Calculated properties

* Im-3m Fe(100)/Pm-3m HoMg(100): r2SCAN+rVV10 work of separation 2.63 J/m², shortest distance across 2.48 Å, contact potential 0.837 eV
* Fm-3m BaO(100)/P4/nmm LaSF(001): r2SCAN+rVV10 work of separation 0.590 J/m², shortest distance across 3.16 Å, interface dipole -1.21 eV
* Pnma Co2Si(001) on Fm-3m Au(111): r2SCAN+rVV10 work of separation 2.95 J/m², shortest distance across 2.45 Å, contact potential -0.535 eV
* Pnma PtSi(101)/P-4m2 InGaSb2(100) [zincblende (110)]: r2SCAN+rVV10 (remark: this method failed a lab check: work of separation) work of separation 1.66 J/m²